- tetragonal CeMn(AsO4)2 in I-4m2: HSE06 largest sphere-integrated Mn moment magnitude 4.40 μ_B